Calculated properties

monoclinic Y6Co2Ir (space group C2/m) by r2SCAN -> Fermi-level density of states g(E_F) in the presence of SOC 0.63 per eV per atom, E_coh with spin-orbit coupling 4.71 eV per atom
orthorhombic Y6Au5Zn (space group Cmmm) by r2SCAN -> Fermi-level density of states g(E_F) in the presence of SOC 0.51 per eV per atom
monoclinic Ba2La3NpN6 (space group C2/m) by r2SCAN -> Fermi-level density of states g(E_F) in the presence of SOC 0.41 per eV per atom
orthorhombic Ni2PtP (space group Cmcm) by r2SCAN -> Fermi-level density of states g(E_F) in the presence of SOC 0.39 per eV per atom, E_coh with spin-orbit coupling 4.85 eV per atom